r2SCAN meta-GGA run on Mg3Ir4Ge4 (space group Immm) finished: g(EF) = 0.26 per eV per atom
r2SCAN meta-GGA run on Sr₂Pd₂Au₁₅ (space group No. 166) finished: g(EF) = 0.30 per eV per atom
r2SCAN meta-GGA run on Mo₆RuGa (space group No. 200) finished: g(EF) = 1.07 per eV per atom
r2SCAN meta-GGA run on Sc₃Pd₂Al₃ (space group No. 189) finished: g(EF) = 0.60 per eV per atom